First-principles data

cubic Mg<sub>3</sub>Cu<sub>3</sub>P<sub>4</sub> (P-43m) by r²SCAN+rVV10 (remark: doubtful: it includes the strain energy of another functional's geometry) => energy of formation -0.3 eV/atom
KLiZnTe2 (C2/m) by LDA (remark: doubtful: it includes the strain energy of another functional's geometry) => energy of formation -0.8 eV/atom
monoclinic CsRb<sub>5</sub>ZnFeO<sub>5</sub> (Cm) by r²SCAN+U => energy of formation -1.4 eV/atom
tetragonal Ta<sub>2</sub>Ru<sub>6</sub>Al<sub>3</sub>Zn (I4mm) by MACE-MPA-0 (machine-learned potential) => energy of formation -0.5 eV/atom
orthorhombic MgMnTiS<sub>4</sub> (Imma) by r²SCAN => energy of formation -1.4 eV/atom
monoclinic HfZr<sub>2</sub>S<sub>6</sub> (C2/m) by r²SCAN+D3(BJ) => energy of formation -1.9 eV/atom
AlSnSbTe4 (R3m) by r²SCAN+rVV10 => energy of formation -0.3 eV/atom
Ca<sub>3</sub>Cr<sub>2</sub>Si<sub>3</sub>O<sub>12</sub> garnet by BLYP => energy of formation -2.9 eV/atom; vs observed: formation enthalpy = -3.1272 eV/atom (uvarovite, 298 K)
trigonal TlPuVCl<sub>6</sub> (P-31c) by r²SCAN+U => energy of formation -1.9 eV/atom
chiolite Na<sub>5</sub>Al<sub>3</sub>F<sub>14</sub> by r²SCAN0 => energy of formation -3.6 eV/atom; vs observed: formation enthalpy = -7581.4 kJ/mol (chiolite, single crystal, 298.15 K, solid-electrolyte emf)
monoclinic BaPbSn<sub>2</sub>Se<sub>4</sub> (P2/m) by r²SCAN+rVV10 => energy of formation -0.9 eV/atom
monoclinic Li<sub>3</sub>NpPu<sub>2</sub>S<sub>6</sub> (C2/m) by r²SCAN => energy of formation -1.9 eV/atom
cubic Ca<sub>2</sub>CdTeO<sub>6</sub> (Fm-3m) by LDA (remark: doubtful: it includes the strain energy of another functional's geometry) => energy of formation -2.1 eV/atom
orthorhombic Sc<sub>6</sub>Co<sub>5</sub>Pt (Cmmm) by r²SCAN => energy of formation -0.5 eV/atom
Eu2PdH4 (Pnma) by r²SCAN => energy of formation -0.6 eV/atom
RbBaSbCl6 (P312) by r²SCAN+rVV10 => energy of formation -1.9 eV/atom
trigonal K<sub>3</sub>Mg<sub>2</sub>SnCl<sub>9</sub> (P-3m1) by r²SCAN+rVV10 => energy of formation -2.0 eV/atom
tetragonal HoCuP<sub>2</sub> (P4/nmm) by r²SCAN => energy of formation -1.0 eV/atom
triclinic Li<sub>27</sub>Mg<sub>6</sub>Mn<sub>5</sub>N<sub>22</sub> (P1) by r²SCANh => energy of formation -0.6 eV/atom
monoclinic KPbB<sub>5</sub>O<sub>9</sub> (P2<sub>1</sub>/c) by r²SCAN => energy of formation -2.5 eV/atom
TlAsSe₂ (P2₁/c) by GGA-PBEsol => energy of formation -0.2 eV/atom
trigonal B<sub>4</sub>P<sub>2</sub>BiSb (P3m1) by rSCAN (remark: doubtful: it includes the strain energy of another functional's geometry) => energy of formation 0.3 eV/atom
tetragonal Y<sub>3</sub>RuZn<sub>2</sub> (P4/mmm) by HSE => energy of formation -0.4 eV/atom
Bi2CoO5 (C2/c) by r²SCAN+U => energy of formation -1.1 eV/atom